Computed values

With r2SCAN, we obtain for calcium tin oxide (Ca2Sn3O8) (space group C2/m, No. 12) a unit-cell volume of 360.1 Å³, a number of atoms in the cell of 26 and a volume per atom of 13.85 Å³.
Calculations on intermetallic MnPdPtNi (space group Pmmm, No. 47) with PBEsol yield a conventional cell volume of 52.94 Å³ and a number of formula units Z of 1.
With r2SCAN, we obtain for copper zinc tin sulfide (space group I-42m, No. 121) a unit cell volume of 317.0 Å³ and a number of atoms in the cell of 16.
With r2SCAN, we obtain for barium boride (space group Pm-3m, No. 221) a unit-cell volume of 77.74 Å³, a number of formula units Z of 1 and a volume per atom of 11.11 Å³.
With rev-vdW-DF2, we obtain for Hf3ZrS7Se (space group P3m1) a unit-cell volume of 268.8 Å³, a number of formula units Z of 1 and a volume per atom of 22.40 Å³.
Calculations on elemental iron (space group I4/mmm, No. 139) with LDA (remark: doubtful) yield a volume of the unit cell (2 atoms) of 19.33 Å³.
Calculations on Ca3FeO4F (space group I4/mcm) with PBE+U yield a cell volume (36 atoms) of 466.9 Å³.
Calculations on fluorite cadmium(II) fluoride (space group Fm-3m, No. 225) with PET-OMATPES (a learned potential that was trained on r2SCAN), at its own relaxed structure and not DFT's yield a unit cell volume (Z = 4) of 157.6 Å³ and a volume per atom of 13.13 Å³.
With PBEsol, we obtain for NbCu2CoAl2 (space group Pmma) a cell volume V of 155.3 Å³ and a number of formula units Z of 2.
Calculations on zirconium scandium nitride (Zr2ScN) (space group P63/mmc, No. 194) with r2SCAN yield a cell volume (Z = 2) of 147.8 Å³.
Calculations on Na2SnBrI3 (space group I4mm, No. 107) with HSE06 yield a volume of the conventional unit cell of 612.9 Å³ and a number of formula units Z of 2.
With PBE, we obtain for Cs2HgTe2 (space group Ibam) a volume of the unit cell (20 atoms) of 1067 Å³.